First-principles data

r2SCAN+rVV10 and r2SCAN run on Be1 Hg3 Te4 [P-43m] finished: maximum thin-film energy harvesting figure of merit = 0.07 GPa